At the r²SCAN level, La2NiAg2 [C2/m] shows a CIELAB lightness of 78, a CIE 1976 a* coordinate of 2, a CIELAB b* of 2 and a CIELAB chroma of 3.
At the r²SCAN level, BiGaO3 [R3c] (at 300 K) shows a cubic-to-harmonic force ratio in percent at classical thermal displacements of 15, a four-phonon scattering as a percentage of all scattering of heat-carrying phonons of 12 and a percent of lattice heat conduction due to interband phonon tunneling of 14.
At the BLYP level, LuGeNO2 [Imma] (remark: doubtful: it includes the strain energy of another functional's geometry) shows a formation energy per atom of -1.6 eV atom⁻¹.
According to PBEsol+U, Ca6RuO8 [Fm-3m] has a frequency of the most intense IR-active phonon of 334 1/cm, an IIR of the strongest band of 4374 km/mol, a sum of IR intensities of 10219 km/mol and an ωLO,max of 583 1/cm.
According to r²SCAN, Li4PdAu3 [Im-3m] has a calculated electronic band gap of 0.0 eV.
According to SevenNet-l3i5 (machine-learned potential), a Mn2CrCGe(100) slab [I4/mcm] (10.4 Å film) has an E_surf of 1.7 J/m^2.
According to r²SCAN, Fe5Al2Si [I4/mmm] has a first-neighbor distance r(Fe–Fe) of 2.44 Å, a NN Fe–Si separation of 2.44 Å and a NN Fe–Al separation of 2.54 Å.
According to r²SCAN, Hf4SnS8 [R-3m] has a ⟨V_Bader⟩(Hf) of 12.5 Å^3, a ⟨V_Bader⟩(Sn) of 22.2 Å^3 and a ⟨V_Bader⟩(S) of 29.0 Å^3.
At the r²SCAN level, NiPt [P-6m2] shows an interband contribution to ε2 at 3 eV of 12 and an interband contribution to ε2 at 5 eV of 4.9.
At the r²SCAN level, rhodium diantimonide [P2_1/c] (at 600 K) shows a phononic part of the thermal conductivity for heat flow along the crystallographic a axis of 7.4 W/m-K, a lattice thermal conductivity along the b axis of 8.5 W/m-K and a κ_lat (c axis) of 8.1 W/m-K.
At the r2SCAN+U level, Ca2CoTiO6 [P2_1/c] shows a √⟨u_a²⟩ of Ti at 298 K of 0.062 Å, an rms displacement of Ti along the b axis at 298 K of 0.062 Å, a Ti c-axis RMS displacement at 298 K of 0.062 Å, a √⟨u_a²⟩ of O at 298 K of 0.076 Å, an rms displacement of O along the b axis at 298 K of 0.078 Å and an O c-axis RMS displacement at 298 K of 0.076 Å.
At the SCAN+rVV10 level, a neutral Rh-site vacancy (V_Rh) in ScRhNi4 [F-43m] (24-atom cell, from the pure elements) (remark: doubtful: it includes the strain energy of another functional's geometry) shows a defect formation enthalpy ΔHf of 1.9 eV.